1. V<sub>4</sub>O (P4/nmm, no. 129): a learned potential, on slabs that it relaxed and DFT didn't average surface energy of the equilibrium crystal shape from slabs relaxed with a machine-learned potential rather than DFT 1.96 J/m^2, percentage area of the dominant form in the equilibrium habit, from slabs optimised with a machine-learned interatomic potential and not DFT 49 %, flatness of the Wulff construction from slabs optimized with a machine-learned interatomic potential and not with DFT 1.89, elongation of the equilibrium crystal shape from slabs relaxed with a machine-learned potential rather than DFT 1, sphericity of the equilibrium crystal shape from slabs relaxed with a machine-learning potential rather than DFT 0.83
2. LiScNiSn (F-43m, no. 216): a learned potential, on slabs that it relaxed and DFT didn't average surface energy of the equilibrium crystal shape from slabs relaxed with a machine-learned potential rather than DFT 1.526 J/m^2, percentage area of the dominant form in the equilibrium habit, from slabs optimised with a machine-learned interatomic potential and not DFT 53 %, flatness of the Wulff construction from slabs optimized with a machine-learned interatomic potential and not with DFT 1, elongation of the equilibrium crystal shape from slabs relaxed with a machine-learned potential rather than DFT 1, sphericity of the equilibrium crystal shape from slabs relaxed with a machine-learning potential rather than DFT 0.98